{"compound": "distorted-rutile niobium dioxide", "space_group": "#88", "measured": "density 5.9 g/cm³ (single crystal, 293 K), cohesive energy 6.9272 eV per atom (tetragonal, 0 K)", "method": "DFT (r2SCAN)", "theoretical density [g cm⁻³]": 5.88, "signed distance to the hull of all other phases (positive above) [meV per atom]": -20, "E_coh per atom [eV atom⁻¹]": 6.83}
{"compound": "cubic CaPd", "space_group": "#221", "system": "in the unit cell of CaCd", "method": "DFT (r2SCAN)", "bulk elastic modulus [GPa]": 16}
{"compound": "LiB", "space_group": "P63/mmc", "method": "DFT (PBE)", "mean atomic volume [Å³ per atom]": 10.9}
{"compound": "cubic TaVRu2", "space_group": "#225", "method": "DFT (PBE)", "theoretical density [g cm⁻³]": 12.06, "signed distance to the hull of all other phases (positive above) [meV per atom]": 25, "E_coh per atom [eV atom⁻¹]": 7.00, "total DOS at the Fermi energy [per eV per atom]": 1.40}
{"compound": "antimony triiodide", "system": "nanosheet, +0.8% equibiaxial in-plane strain", "method": "PET-OMat-S (machine-learned potential)", "ΔE vs. the undeformed cell [meV per atom]": 0.393, "mean normal membrane stress (tension positive) [N/m]": 0.121}
{"compound": "Li3CeSb2", "space_group": "P-3m1", "method": "DFT (r2SCAN)", "theoretical density [g cm⁻³]": 4.90, "signed distance to the hull of all other phases (positive above) [meV per atom]": -31, "E_coh per atom [eV atom⁻¹]": 3.30}
{"compound": "reidite (zirconium orthosilicate)", "space_group": "#88", "measured": "ZrSiO4 (zircon, I41/amd): shear modulus 108.92 GPa (single crystal, 298 K, Hill average from single-crystal elastic constants, ultrasonic pulse), Young's modulus 230 GPa (298 K, approximate)", "method": "PET-OMAD-S (machine-learned potential)", "Voigt–Reuss–Hill shear modulus [GPa]": 106.8, "VRH Young's modulus [GPa]": 278.2, "elastic constant C11 [GPa]": 427.6, "elastic constant C12 [GPa]": 187.0, "elastic constant C13 [GPa]": 147.9, "elastic constant C33 [GPa]": 326.2}
{"compound": "tetragonal ZnCo4O5", "space_group": "#119", "method": "r2SCAN+U", "net spin moment [μB/atom]": 0.00}
{"compound": "Heusler LiNi2Sn", "method": "PET-OMat-S (machine-learned potential)", "ΔHf [eV atom⁻¹]": -0.27}
{"compound": "orthorhombic PdAsH", "space_group": "#74", "method": "anisotropic Eliashberg theory in PBEsol", "anisotropic Eliashberg Tc [K]": 11.3}
{"compound": "trigonal LiIn2", "space_group": "#164", "method": "DFT (r2SCAN)", "theoretical density [g cm⁻³]": 5.75, "signed distance to the hull of all other phases (positive above) [meV per atom]": 85, "E_coh per atom [eV atom⁻¹]": 2.31, "total DOS at the Fermi energy [per eV per atom]": 0.31}
{"compound": "monoclinic PtIn2I8", "space_group": "#12", "method": "r2SCAN+rVV10", "mean atomic volume [Å³ per atom]": 41.6}